CuGeSe2 (R-3m); GGA-PBEsol; unit-cell volume (hexagonal axes, Z = 6): 440.6 Å³